First-principles data

r²SCAN run on Ba2YCu3O6F (space group #47) finished: V/N = 13.7 Å3/atom
MS2 run on V4AgAlC2 (space group #187) (remark: doubtful: it includes the strain energy of another functional's geometry) finished: ΔEf = -0.36 eV/atom
r2SCAN with HSE06 band edges run on PKU-5 (Al4B6O15), interstitial O finished: transition level ε(0/1+) measured from the VBM = 0.42 eV, donor ionization energy (0/1+) = 7.34 eV, acceptor ionization energy (1−/0) = 2.56 eV, transition level ε(1−/0) measured down from the CBM = 5.20 eV, transition level ε(2−/1−) measured from the VBM = 3.53 eV, transition level ε(2−/1−) measured down from the CBM = 4.23 eV
r2SCAN with HSE06 band edges run on wurtzite AlAs, V(As) defect (remark: further charges may be stable) finished: zero-phonon energy for hole capture at a centre of charge 0 = 1.25 eV, reorganization energy for hole capture by the q = 0 defect = 0.53 eV, average phonon energy for hole capture in charge state 0 = 25 meV, lower bound to the Huang-Rhys S factor for hole capture at a centre in charge state 0 = 21.3, classical activation barrier to radiationless hole capture at a centre of charge 0 = 0.24 eV, peak emission energy Eem for hole capture at charge 0 (if radiative) = 0.72 eV